Computed values

As<sub>2</sub>O<sub>5</sub> (P2<sub>1</sub>2<sub>1</sub>2<sub>1</sub>) by vdW-DF2 → conventional cell volume (28 atoms) 378.6 Å³, volume per atom 13.52 Å³
IrAu<sub>5</sub>Zn<sub>6</sub> (C2/m) by r2SCAN → conventional cell volume 367.0 Å³, number of atoms in the cell 24
Zr<sub>2</sub>Zn<sub>3</sub>Ga (Pmm2) by SevenNet-0 (machine-learned potential) → conventional cell volume 105.3 Å³, number of atoms in the cell 6
Sc<sub>2</sub>OCl<sub>2</sub> (C2/m) by r2SCAN+rVV10 → conventional cell volume (20 atoms) 391.0 Å³